BaCu6O4 in Pnna, temperature: 300
functional: r²SCAN+U
phonon thermal conductivity in the c direction at room temperature from the BTE with r2SCAN+U force constants: 1.01 W/m-K